Simulation summary

We ran DFT (r2SCAN) on tetragonal GaZn4Ca2Ge3 (space group P-4m2) and found that its average interband contribution to Im(ε) in the 800–2500 nm range is 15.
When PtTi3Te6 (space group R-3) is calculated with DFT (r2SCAN), the average interband contribution to Im(ε) in the 800–2500 nm range is 27.
We ran DFT (r2SCAN) on Pd4CuAgAu2 (space group P4/mmm) and found that its average interband contribution to Im(ε) in the 800–2500 nm range is 30.
When tetragonal Mn4ScP2 (space group P4_2/mnm) is calculated with DFT (r2SCAN), the average interband contribution to Im(ε) in the 800–2500 nm range is 32.
When orthorhombic Bi2Ir (space group Pnnm) is calculated with r2SCAN+rVV10, the average interband contribution to Im(ε) in the 800–2500 nm range is 19.
When orthorhombic CuLuRbSe3 (space group Cmcm) is calculated with r2SCAN+rVV10, the average interband contribution to Im(ε) in the 800–2500 nm range is 4.7.
When tetragonal ReAcPO (space group P4/nmm) is calculated with DFT (r2SCAN), the average interband contribution to Im(ε) in the 800–2500 nm range is 6.9.
When orthorhombic Sn3In2Sr3 (space group Cmcm) is calculated with DFT (r2SCAN), the average interband contribution to Im(ε) in the 800–2500 nm range is 26.
We ran DFT (r2SCAN) on SnNb5Se8 (space group C2/m) and found that its average interband contribution to Im(ε) in the 800–2500 nm range is 24.
When La2Pt3AgAs4 (space group P-4m2) is calculated with DFT (r2SCAN), the average interband contribution to Im(ε) in the 800–2500 nm range is 28.
We ran DFT (r2SCAN) on hexagonal Bi2RuZr6 (space group P-62m) and found that its average interband contribution to Im(ε) in the 800–2500 nm range is 36.
When Ca2PtGe2Si (space group Fmmm) is calculated with DFT (r2SCAN), the average interband contribution to Im(ε) in the 800–2500 nm range is 19.